HSE06 + SOC predicts that mobile electrons in Mo3Se4S2 in P3m1 has a highest power factor over relaxation time (300 K) of 5.8 ×10¹⁰ W/(m K² s), a highest power factor over relaxation time (600 K) of 11 ×10¹⁰ W/(m K² s) and a highest power factor over relaxation time (900 K) of 14 ×10¹⁰ W/(m K² s).
r2SCAN + SOC predicts that free holes in sulvanite-type copper tantalum telluride (remark: The undoped crystal's own electrons and holes change the coefficient by 10 μV/K or more up to 10¹⁸ per cm³ at 900 K, and the second set's often at heavier doping and lower temperature too. Those values hang on the gap, and on giving electrons and holes the same relaxation time. r2SCAN usually makes a gap too narrow. HSE06 gives these bands a gap of 1.58 eV) has a highest power factor over relaxation time (300 K) of 7.3 ×10¹⁰ W/(m K² s), a highest power factor over relaxation time (600 K) of 24 ×10¹⁰ W/(m K² s) and a highest power factor over relaxation time (900 K) of 41 ×10¹⁰ W/(m K² s).
HSE06 + SOC gives mobile electrons in Bi2OS2 in P4/nmm a highest power factor over relaxation time (300 K) of 14 ×10¹⁰ W/(m K² s), a highest power factor over relaxation time (600 K) of 27 ×10¹⁰ W/(m K² s) and a highest power factor over relaxation time (900 K) of 40 ×10¹⁰ W/(m K² s).
r2SCAN + SOC gives free holes in silver indium sulfide in R-3m (remark: The undoped crystal's own electrons and holes change the coefficient by 10 μV/K or more up to 10¹⁹ per cm³ at 600 K and up to 10²⁰ at 900 K, and the second set's often at heavier doping and lower temperature too. Those values, of which some even have their sign reversed, hang on the gap, and on giving electrons and holes the same relaxation time. r2SCAN usually makes a gap too narrow. HSE06 gives these bands a gap of 0.90 eV) a highest power factor over relaxation time (300 K) of 62 ×10¹⁰ W/(m K² s), a highest power factor over relaxation time (600 K) of 130 ×10¹⁰ W/(m K² s) and a highest power factor over relaxation time (900 K) of 200 ×10¹⁰ W/(m K² s).